Simulation summary

Ti3Fe (Immm, #71) by vdW-DF2 => unit cell volume 124.8 Å³, number of formula units Z 2
YAgSe2 (P3m1, #156) by r2SCAN meta-GGA => unit cell volume (Z = 1) 105.6 Å³